Formula & Symmetry & Case & Method & Remark & E$_{form}$ [eV atom⁻¹] & measured \\
\hline
tetragonal Li$_{2}$PbS$_{2}$Se$_{2}$Sn & P-42m, #111 & P2 configuration, 67% heteroatomic pairs & HSE06 & - & -0.84 & - \\
tetragonal scandium orthotantalate & I4$_{1}$/a, #88 & - & r2SCANh & - & -3.48 & - \\
orthorhombic AuCu$_{2}$Pd$_{5}$ & Immm, #71 & - & r2SCAN & - & -0.03 & - \\
KAmMo2O8 & C2/c & - & r2SCAN & - & -2.49 & - \\
monoclinic In$_{5}$Te$_{6}$ & C2/m, #12 & - & r2SCAN+rVV10 & - & -0.41 & - \\
K4SnPbSe2Te2 & Pm & - & r2SCAN & - & -0.99 & - \\
triclinic C$_{6}$H$_{18}$N$_{8}$O$_{6}$S$_{2}$ & P-1, #2 & - & r2SCAN+rVV10 & - & -0.55 & - \\
CaMgIr2Ga2 & P-3m1 & - & r2SCAN & - & -0.59 & - \\
monoclinic Fe$_{2}$Li$_{3}$O$_{5}$ & Cc, #9 & - & r2SCAN+U & - & -1.88 & - \\
trigonal Mo$_{2}$S$_{5}$TeW & P3m1, #156 & - & r2SCAN+D3(BJ) & - & -0.87 & - \\
tetragonal Au$_{3}$CuSc$_{2}$ & P4mm, #99 & - & r2SCAN & - & -0.73 & - \\
orthorhombic O$_{5}$WZn$_{2}$ & Cmcm, #63 & - & r2SCAN & - & -1.93 & - \\
trigonal P$_{2}$Pb$_{2}$Te$_{5}$ & P-3m1, #164 & - & r2SCAN+rVV10+SOC & - & -0.01 & - \\
Mg5InZn & P4/mmm & - & PBEsol & - & -0.02 & - \\
monoclinic CuO$_{6}$Sr$_{2}$Ta & C2/m, #12 & - & r2SCAN+U & - & -2.69 & - \\
orthorhombic CuMg$_{30}$O$_{32}$V & Pmmm, #47 & - & r2SCAN+U & - & -2.95 & - \\
rhombohedral BiFS$_{13}$Ti$_{6}$ & R3, #146 & - & HSE06+D3 & - & -1.34 & - \\
tetragonal Mn$_{4}$ScSi$_{2}$ & P4$_{2}$/mnm, #136 & - & r2SCAN & - & -0.42 & - \\
KIrF6 & R-3 & - & r2SCAN & - & -2.14 & - \\
fluorite thorium oxide & - & - & HSE06 & - & -4.04 & formation enthalpy -291.6 kcal/mol (298 K) \\
triclinic Hg$_{2}$SSe$_{2}$Tl$_{2}$ & P-1, #2 & - & r2SCAN+rVV10 & - & -0.28 & - \\
orthorhombic InLa$_{2}$Ni$_{9}$ & Cmmm, #65 & - & r2SCAN & - & -0.24 & - \\
triclinic CrCuO$_{3}$ & P-1, #2 & - & r2SCAN+U & - & -1.49 & - \\
Ag2CrO2(PO4) & C2/m & - & r2SCAN+U & - & -1.57 & - \\
tetragonal AlAs$_{4}$B$_{2}$In & I-42m, #121 & - & HSE06 & - & -0.02 & - \\
monoclinic S$_{2}$Se$_{2}$SnZr & Cm, #8 & - & LDA & doubtful: it includes the strain energy of another functional's geometry & -0.90 & - \\
triclinic Cu$_{3}$MgO$_{14}$V$_{4}$ & P1, #1 & - & r2SCAN+U & - & -2.01 & - \\
PdAl & P213 & - & r2SCAN & - & -0.93 & PdAl (phase not stated): formation enthalpy -39 kcal/mol, or -0.846 eV/atom (298 K) \\
tetragonal Cd$_{2}$Cl$_{7}$CsLi$_{2}$ & I4/mmm, #139 & - & r2SCAN+rVV10 & - & -1.83 & - \\
orthorhombic CsCdScF$_6$ & Imma, no. 74 & - & r2SCAN & - & -3.41 & - \\
Fe3CoB4 & Pm & - & r2SCAN & - & -0.24 & - \\
triclinic Ca$_{6}$Mn$_{8}$O$_{21}$Sr$_{2}$ & P1, #1 & - & r2SCAN+U & - & -2.52 & - \\